DFT results

A Zr-on-Ho substitution in M-holmium orthotantalate was studied in r2SCAN with HSE06 band edges, where its zero phonon line (hole capture at charge 0) equals 4.72 eV, its relaxation energy (hole capture at charge 0) equals 0.92 eV, its mean phonon energy (hole capture at charge 0) equals 77 meV, its lower bound on the Huang Rhys factor (hole capture at charge 0) equals 11.9, its classical barrier to nonradiative capture (hole capture at charge 0) equals 3.94 eV and its emission peak if radiative (hole capture at charge 0) equals 3.80 eV.
Within r2SCAN with HSE06 band edges, a Hf-on-Y substitution in beta-yttrium trifluoride is found to have a zero phonon line (hole capture at charge 0) of 7.93 eV, a relaxation energy (hole capture at charge 0) of 1.73 eV, a mean phonon energy (hole capture at charge 0) of 49 meV, a lower bound on the Huang Rhys factor (hole capture at charge 0) of 35.5, a classical barrier to nonradiative capture (hole capture at charge 0) of 5.55 eV and an emission peak if radiative (hole capture at charge 0) of 6.20 eV.
A Co-on-Mg substitution in MgGeN2 (magnesium germanium nitride) (Cm) (site 2a: 0 0 0) was studied in r2SCAN with HSE06 band edges (remark: further charges may be stable), where its zero phonon line (electron capture at charge +1) equals 1.79 eV, its relaxation energy (electron capture at charge +1) equals 0.44 eV, its mean phonon energy (electron capture at charge +1) equals 75 meV, its lower bound on the Huang Rhys factor (electron capture at charge +1) equals 5.9 and its emission peak if radiative (electron capture at charge +1) equals 1.35 eV.
Within r2SCAN with HSE06 band edges, Cr on Al's site in Al7BN8 (Cm) (site 4b at 0.34 0.24 0.17) is found to have a zero phonon line (hole capture at charge 0) of 2.59 eV, a mean phonon energy (hole capture at charge 0) of 77 meV and an emission peak if radiative (hole capture at charge 0) of 1.74 eV.
A N self-interstitial in Zr3O3N2 (Cmcm) was studied in r2SCAN with HSE06 band edges (remark: further charges may be stable), where its zero phonon line (electron capture at charge 0) equals 2.10 eV, its relaxation energy (electron capture at charge 0) equals 0.98 eV, its mean phonon energy (electron capture at charge 0) equals 75 meV, its lower bound on the Huang Rhys factor (electron capture at charge 0) equals 13.1, its classical barrier to nonradiative capture (electron capture at charge 0) equals 0.32 eV and its emission peak if radiative (electron capture at charge 0) equals 1.12 eV.
N on Se's site in Cu2Al2SeS3 (C2) was studied in r2SCAN with HSE06 band edges (remark: further charges may be stable), where its zero phonon line (electron capture at charge 0) equals 2.17 eV, its relaxation energy (electron capture at charge 0) equals 0.17 eV, its mean phonon energy (electron capture at charge 0) equals 54 meV, its lower bound on the Huang Rhys factor (electron capture at charge 0) equals 3.2, its classical barrier to nonradiative capture (electron capture at charge 0) equals 5.79 eV and its emission peak if radiative (electron capture at charge 0) equals 2.00 eV.
Nb on Ti's site in ilmenite-type ZnTiO3 (R-3) was studied in r2SCAN with HSE06 band edges, where its zero phonon line (hole capture at charge 0) equals 3.99 eV, its mean phonon energy (hole capture at charge 0) equals 73 meV and its emission peak if radiative (hole capture at charge 0) equals 3.32 eV.
Within r2SCAN with HSE06 band edges, a Ga vacancy defect in orthorhombic perovskite GaYO3 (remark: further charges may be stable) is found to have a zero phonon line (electron capture at charge -2) of 4.03 eV, a relaxation energy (electron capture at charge -2) of 1.09 eV, a mean phonon energy (electron capture at charge -2) of 51 meV, a lower bound on the Huang Rhys factor (electron capture at charge -2) of 21.5, a classical barrier to nonradiative capture (electron capture at charge -2) of 1.99 eV and an emission peak if radiative (electron capture at charge -2) of 2.95 eV.
A F-on-O substitution in tetragonal zircon bismuth orthovanadate (I4_1/amd) was studied in r2SCAN with HSE06 band edges (remark: further charges may be stable), where its zero phonon line (hole capture at charge 0) equals 2.76 eV and its mean phonon energy (hole capture at charge 0) equals 75 meV.
Within r2SCAN with HSE06 band edges, a F self-interstitial in elpasolite ScNaCs2F6 is found to have a zero phonon line (electron capture at charge 0) of 6.46 eV, a relaxation energy (electron capture at charge 0) of 1.98 eV, a mean phonon energy (electron capture at charge 0) of 53 meV, a lower bound on the Huang Rhys factor (electron capture at charge 0) of 37.1 and an emission peak if radiative (electron capture at charge 0) of 4.47 eV.
A Mg-on-Sb substitution in Sb2(SO4)3 (antimony trisulfate) (P2_1/c) (reduced coordinates (0.35, 0.06, 0.78), position 4e) was studied in r2SCAN with HSE06 band edges (remark: further charges may be stable), where its zero phonon line (electron capture at charge 0) equals 4.06 eV, its relaxation energy (electron capture at charge 0) equals 1.66 eV, its mean phonon energy (electron capture at charge 0) equals 72 meV, its classical barrier to nonradiative capture (electron capture at charge 0) equals 0.87 eV, its emission peak if radiative (electron capture at charge 0) equals 2.40 eV and its emission width at 300 K (electron capture at charge 0) equals 0.87 eV.
Within r2SCAN with HSE06 band edges, N on O's site in BiSb3O9 (P21/m) (site 4f at 0.27 0.54 0.47) is found to have a zero phonon line (electron capture at charge 0) of 2.57 eV, a relaxation energy (electron capture at charge 0) of 0.87 eV, a mean phonon energy (electron capture at charge 0) of 53 meV, a lower bound on the Huang Rhys factor (electron capture at charge 0) of 16.3, a classical barrier to nonradiative capture (electron capture at charge 0) of 0.83 eV and an emission peak if radiative (electron capture at charge 0) of 1.70 eV.
A Ni-on-Pa substitution in PaRbS3 (Pm-3m) was studied in r2SCAN+rVV10 with HSE06 band edges, where its zero phonon line (electron capture at charge -2) equals 1.96 eV, its relaxation energy (electron capture at charge -2) equals 0.29 eV, its emission peak if radiative (electron capture at charge -2) equals 1.67 eV and its emission width at 300 K (electron capture at charge -2) equals 0.29 eV.
Antisite Si on the Cu sublattice in monoclinic Cu2SiS3 (site 4a: 0 0.09 0) was studied in r2SCAN with HSE06 band edges (remark: further charges may be stable), where its zero phonon line (hole capture at charge -1) equals 1.43 eV, its relaxation energy (hole capture at charge -1) equals 0.59 eV, its mean phonon energy (hole capture at charge -1) equals 20 meV, its lower bound on the Huang Rhys factor (hole capture at charge -1) equals 28.9, its classical barrier to nonradiative capture (hole capture at charge -1) equals 0.30 eV and its emission peak if radiative (hole capture at charge -1) equals 0.84 eV.
A Na-on-Y substitution in cubic yttrium(III) oxide (site 8a: 0 0 0) was studied in DD-RSH-CAM, where its zero phonon line (electron capture at charge -1) equals 4.57 eV, its relaxation energy (electron capture at charge -1) equals 1.38 eV, its mean phonon energy (electron capture at charge -1) equals 48 meV, its lower bound on the Huang Rhys factor (electron capture at charge -1) equals 28.7, its classical barrier to nonradiative capture (electron capture at charge -1) equals 1.84 eV and its emission peak if radiative (electron capture at charge -1) equals 3.19 eV.
Within r2SCAN+rVV10 with HSE06 band edges, O on S's site in rock-salt BaS (Fm-3m) is found to have a zero phonon line (electron capture at charge +1) of 2.68 eV, a relaxation energy (electron capture at charge +1) of 0.66 eV, a mean phonon energy (electron capture at charge +1) of 18 meV, a lower bound on the Huang Rhys factor (electron capture at charge +1) of 37.0, a classical barrier to nonradiative capture (electron capture at charge +1) of 1.56 eV and an emission peak if radiative (electron capture at charge +1) of 2.02 eV.
Within r2SCAN with HSE06 band edges, a Bi self-interstitial in ScBiO4 (Cmmm) is found to have a zero phonon line (electron capture at charge +4) of 0.88 eV, a relaxation energy (electron capture at charge +4) of 0.41 eV, a mean phonon energy (electron capture at charge +4) of 44 meV, a lower bound on the Huang Rhys factor (electron capture at charge +4) of 9.3, a classical barrier to nonradiative capture (electron capture at charge +4) of 0.14 eV and an emission peak if radiative (electron capture at charge +4) of 0.47 eV.
A Co-on-Sn substitution in rutile stannic oxide (P4_2/mnm) was studied in r2SCAN with HSE06 band edges (remark: further charges may be stable), where its zero phonon line (electron capture at charge +1) equals 2.05 eV, its relaxation energy (electron capture at charge +1) equals 0.50 eV, its mean phonon energy (electron capture at charge +1) equals 71 meV, its lower bound on the Huang Rhys factor (electron capture at charge +1) equals 7.1, its classical barrier to nonradiative capture (electron capture at charge +1) equals 1.18 eV and its emission peak if radiative (electron capture at charge +1) equals 1.54 eV.
A S-on-O substitution in cubic lanthanum(III) oxide (Ia-3) was studied in DD-RSH-CAM (remark: further charges may be stable), where its zero phonon line (hole capture at charge -1) equals 5.46 eV, its relaxation energy (hole capture at charge -1) equals 0.90 eV, its mean phonon energy (hole capture at charge -1) equals 47 meV, its lower bound on the Huang Rhys factor (hole capture at charge -1) equals 19.2, its classical barrier to nonradiative capture (hole capture at charge -1) equals 5.74 eV and its emission peak if radiative (hole capture at charge -1) equals 4.55 eV.
H vacancy in Rb4Mg3H10 (Cmce) (site 8f at 0 0.24 0.36) was studied in r2SCAN with HSE06 band edges, where its zero phonon line (hole capture at charge 0) equals 2.71 eV, its relaxation energy (hole capture at charge 0) equals 0.92 eV, its mean phonon energy (hole capture at charge 0) equals 91 meV, its classical barrier to nonradiative capture (hole capture at charge 0) equals 0.87 eV, its emission peak if radiative (hole capture at charge 0) equals 1.79 eV and its emission width at 300 K (hole capture at charge 0) equals 0.70 eV.
Within r2SCAN+rVV10 with HSE06 band edges, S on P's site in CuP10 (P-1) (site 2i at 0.25 0.91 0.55) is found to have a zero phonon line (hole capture at charge 0) of 1.20 eV, a relaxation energy (hole capture at charge 0) of 0.55 eV, a mean phonon energy (hole capture at charge 0) of 23 meV, a lower bound on the Huang Rhys factor (hole capture at charge 0) of 24.0, a classical barrier to nonradiative capture (hole capture at charge 0) of 0.19 eV and an emission peak if radiative (hole capture at charge 0) of 0.65 eV.
Within r2SCAN with HSE06 band edges, an Al-on-Si substitution in Ba2Si3O8 (dibarium trisilicate) (P2_1) (site 2a: 0.47 0.53 0.81) is found to have a zero phonon line (electron capture at charge 0) of 5.06 eV, a mean phonon energy (electron capture at charge 0) of 63 meV and an emission peak if radiative (electron capture at charge 0) of 4.05 eV.
Antisite Si on the Cu sublattice in stannite HgCu2SiTe4 (I-42m) was studied in r2SCAN+rVV10 with HSE06 band edges, where its zero phonon line (electron capture at charge +3) equals 0.56 eV, its relaxation energy (electron capture at charge +3) equals 0.24 eV, its mean phonon energy (electron capture at charge +3) equals 19 meV, its lower bound on the Huang Rhys factor (electron capture at charge +3) equals 12.6, its classical barrier to nonradiative capture (electron capture at charge +3) equals 0.11 eV and its emission peak if radiative (electron capture at charge +3) equals 0.33 eV.
Within r2SCAN with HSE06 band edges, interstitial O in BaZnP2O7 (P-1) (remark: further charges may be stable) is found to have a zero phonon line (electron capture at charge 0) of 3.52 eV.